Computed values

Within DFT-r2SCAN, Mg$_2$ZnF$_6$ [P4$_2$/mnm] is found to have a magnetic moment per atom of 0.00 μ_B/atom.
NaEuPd$_4$ [F$\bar{4}$3m] was studied in DFT-r2SCAN, where its real dielectric function ε$_1$(633 nm) equals -4.1 and its ε″(633 nm) equals 19.